Crystal, Space group, Functional, Remark, Result
amorphous La73Y18Ba9 oxide, -, r²SCAN+rVV10, a learned potential made the glass, material density 5.91 g/cm^3
ZrCr2, "I41/amd, #141", r²SCAN, -, average Bader charge of Zr 1.12 e; average Bader charge of Cr -0.56 e
Fe3O2F4, "Cmmm, #65", HSE06, -, computed Eg 1.42 eV
MgZn2STe2, "Imm2, #44", HISS, -, computed Eg 2.42 eV